AgGa₅S₈ [P4̄2m, #111] | DFT-r2SCAN (remark: signs depend on the cell's orientation) | e14 -0.12 C/m2 | e36 -0.14 C/m2
CdS [P6₃mc, #186] | r²SCAN+rVV10 and r²SCAN (remark: signs depend on the cell's orientation) | e15 -0.21 C/m2 | e31 -0.22 C/m2 | e33 0.43 C/m2
wurtzite InP | r²SCAN+rVV10 and r²SCAN (remark: signs depend on the cell's orientation) | e15 -0.07 C/m2 | e31 -0.10 C/m2 | e33 0.07 C/m2
La₂ZnTi₃O₁₀ [I4̄m2, #119] | DFT-r2SCAN (remark: signs depend on the cell's orientation) | e15 0.01 C/m2 | e31 -0.04 C/m2
MnFeV₄O₁₂ [C2, #5] | r²SCAN+U and HSE06 (remark: signs depend on the cell's orientation) | e34 -0.07 C/m2 | e36 0.12 C/m2
wurtz-kesterite Ag₂ZnSiS₄ | DFT-r2SCAN (remark: signs depend on the cell's orientation) | e31 0.02 C/m2 | e32 -0.02 C/m2 | e33 0.04 C/m2 | e35 0.17 C/m2
Gd₃FeAlS₇ [P6₃, #173] | r²SCAN and HSE06 (remark: signs depend on the cell's orientation) | e14 -0.02 C/m2 | e15 0.11 C/m2 | e31 0.00 C/m2 | e33 -1.04 C/m2
Cd3Zn2TeSe4 [Imm2] | r²SCAN+rVV10 and r²SCAN (remark: signs depend on the cell's orientation) | e15 0.13 C/m2 | e24 -0.15 C/m2 | e31 0.11 C/m2 | e32 -0.09 C/m2 | e33 0.03 C/m2